compound	space group	theory	remark	result
AlGa3Se4TeS	Pm, No. 6	PBEsol	-	cell volume V 553.8 Å³; number of atoms in the cell 20; volume per atom 27.69 Å³
Pt2PdGa	P4/mmm, No. 123	LAK	-	cell volume V 62.70 Å³; number of atoms in the cell 4
K3Rh3TeSe5	Cm, No. 8	HSE06	-	cell volume V (24 atoms) 566.6 Å³
Ba2ZrTiO6	P4/mmm, No. 123	PBEsol	-	cell volume V 136.2 Å³; number of formula units Z 1; volume per atom 13.62 Å³
ordered NbW0.5Mo2.5	Imm2, No. 44	MACE-MPA-0 (machine-learned potential)	-	cell volume V 261.3 Å³; number of atoms in the cell 16
hexagonal MnNiGa	P6_3/mmc, No. 194	r2SCAN	-	cell volume V (6 atoms) 77.82 Å³
RbPdPSe4	I4/mcm, No. 140	r2SCAN+rVV10	-	cell volume V 894.3 Å³; number of atoms in the cell 28
iron telluride	Cmcm, No. 63	PBEsol	not the ground state	cell volume V (8 atoms) 139.4 Å³; volume per atom 17.42 Å³
niobium iron antimonide	F-43m, No. 216	r2SCAN	-	cell volume V (12 atoms) 208.0 Å³
BiVMoO7	P-1, No. 2	r2SCAN+rVV10	-	cell volume V (Z = 4) 505.2 Å³
Ta5W2	I4/mmm, No. 139	r2SCAN	-	cell volume V 242.9 Å³; number of atoms in the cell 14
ZrTiGe2O8	Cmm2, No. 35	r2SCAN	-	cell volume V 251.0 Å³; number of formula units Z 2
CaIrGe3	I4mm, No. 107	r2SCAN	-	cell volume V 194.8 Å³; number of atoms in the cell 10
TaTe2	P63/mmc	PBE+D3(BJ)	-	cell volume V (6 atoms) 150.4 Å³
HfNbC2	R-3m, No. 166	MACE-MPA-0 (machine-learned potential)	-	cell volume V (hexagonal axes, Z = 3) 142.9 Å³
YMoSbO7	P-3, No. 147	r2SCAN+rVV10	-	cell volume V (Z = 2) 301.2 Å³; volume per atom 15.06 Å³
V5Se4	I4/m, No. 87	MACE-MPA-0 (machine-learned potential)	-	cell volume V (Z = 2) 287.7 Å³
CaCdZnSe3	Imm2, No. 44	PBEsol+D3(BJ)	-	cell volume V 324.2 Å³; number of atoms in the cell 12; volume per atom 27.02 Å³
Ba2MnThSe5	Cmc2_1, No. 36	r2SCAN+rVV10	-	cell volume V (36 atoms) 1080 Å³; volume per atom 30.00 Å³
dhcp aluminum	P6_3/mmc, No. 194	PET-MAD-S 1.6 (machine-learned potential)	-	cell volume V 63.95 Å³; number of atoms in the cell 4; volume per atom 15.99 Å³
MoAg	P-6m2, No. 187	r2SCAN	-	cell volume V 32.60 Å³; number of formula units Z 1; volume per atom 16.30 Å³
ScInO3	P2/m, No. 10	MACE-MPA-0 (machine-learned potential)	-	cell volume V 208.4 Å³; number of atoms in the cell 10
Pb2CdS3	Imm2, No. 44	PET-MAD-S 1.6 (machine-learned potential)	-	cell volume V (12 atoms) 306.1 Å³
NiPt3Te4	Fmmm, No. 69	r2SCAN	-	cell volume V (32 atoms) 824.2 Å³